DFT results

When Y2Au2Bi (space group #127) is calculated with r²SCAN+rVV10, the spectral width of the indefinite-permittivity range is 0.00 eV and the mean interband ε″ (800–2500 nm) is 36.
We ran r2SCAN on CaAg3Al2 (space group #65) and found that its spectral width of the indefinite-permittivity range is 0.00 eV and its mean interband ε″ (800–2500 nm) is 35.
We ran r2SCAN on Zr5InSb3 (space group P63/mcm) and found that its spectral width of the indefinite-permittivity range is 0.00 eV and its mean interband ε″ (800–2500 nm) is 43.
We ran r²SCAN+rVV10 on CuGe2Se4 (space group #111) and found that its spectral width of the indefinite-permittivity range is 0.17 eV and its mean interband ε″ (800–2500 nm) is 3.0.
When HfTa4Nb (space group #164) is calculated with r2SCAN, the spectral width of the indefinite-permittivity range is 0.00 eV and the mean interband ε″ (800–2500 nm) is 23.
When SrMg8Al4 (space group #139) is calculated with r2SCAN, the spectral width of the indefinite-permittivity range is 0.00 eV and the mean interband ε″ (800–2500 nm) is 65.
When Ca2LaScS4 (space group #10) is calculated with r2SCAN, the spectral width of the indefinite-permittivity range is 0.00 eV and the mean interband ε″ (800–2500 nm) is 3.5.
When Sc5MgIr6 (space group #71) is calculated with r2SCAN, the spectral width of the indefinite-permittivity range is 0.00 eV and the mean interband ε″ (800–2500 nm) is 46.
When Sc4GaC2Sb (space group #187) is calculated with r2SCAN, the spectral width of the indefinite-permittivity range is 0.38 eV and the mean interband ε″ (800–2500 nm) is 20.
We ran r2SCAN on Mg3PdIn3 (space group #194) and found that its spectral width of the indefinite-permittivity range is 0.00 eV and its mean interband ε″ (800–2500 nm) is 65.
We ran r2SCAN on SrCu3 (space group #194) and found that its spectral width of the indefinite-permittivity range is 0.00 eV and its mean interband ε″ (800–2500 nm) is 37.
When LaYPdGa (space group Amm2) is calculated with r2SCAN, the spectral width of the indefinite-permittivity range is 0.00 eV and the mean interband ε″ (800–2500 nm) is 38.
We ran r2SCAN on SrRh3Cu2 (space group #191) and found that its spectral width of the indefinite-permittivity range is 0.00 eV and its mean interband ε″ (800–2500 nm) is 56.
When manganese aluminum (space group #51) is calculated with r2SCAN, the spectral width of the indefinite-permittivity range is 0.00 eV and the mean interband ε″ (800–2500 nm) is 38.
When Y8P3NS4 (space group R-3m) is calculated with r2SCAN, the spectral width of the indefinite-permittivity range is 0.00 eV and the mean interband ε″ (800–2500 nm) is 7.9.
We ran r2SCAN on ScAu4Al3 (space group R-3m) and found that its spectral width of the indefinite-permittivity range is 0.00 eV and its mean interband ε″ (800–2500 nm) is 46.
We ran r2SCAN on Y5ZrIr6 (space group #65) and found that its spectral width of the indefinite-permittivity range is 0.00 eV and its mean interband ε″ (800–2500 nm) is 43.
We ran r2SCAN on CaAg3Zn8 (space group #156) and found that its spectral width of the indefinite-permittivity range is 0.00 eV and its mean interband ε″ (800–2500 nm) is 69.
When La6CoRh2Pd (space group #146) is calculated with r2SCAN, the spectral width of the indefinite-permittivity range is 0.00 eV and the mean interband ε″ (800–2500 nm) is 35.
When Ca2TaPt4Ga3 (space group P-4m2) is calculated with r2SCAN, the spectral width of the indefinite-permittivity range is 0.00 eV and the mean interband ε″ (800–2500 nm) is 35.
When YCu2In (space group #51) is calculated with r2SCAN, the spectral width of the indefinite-permittivity range is 0.00 eV and the mean interband ε″ (800–2500 nm) is 40.
We ran r2SCAN on Y2Pt4ZnSi3 (space group P-4m2) and found that its spectral width of the indefinite-permittivity range is 0.00 eV and its mean interband ε″ (800–2500 nm) is 30.
When La2RhZn7 (space group #115) is calculated with r2SCAN, the spectral width of the indefinite-permittivity range is 0.00 eV and the mean interband ε″ (800–2500 nm) is 46.
We ran r2SCAN on Y6C2PSe3 (space group C2/m) and found that its spectral width of the indefinite-permittivity range is 0.00 eV and its mean interband ε″ (800–2500 nm) is 0.74.